{"formula": "YAgSe₂", "sg": "P4̄2₁m", "xc": "DFT (r2SCAN)", "m_h* (ab plane) [m0]": 0.60, "hole effective mass along the c axis [m0]": 0.58}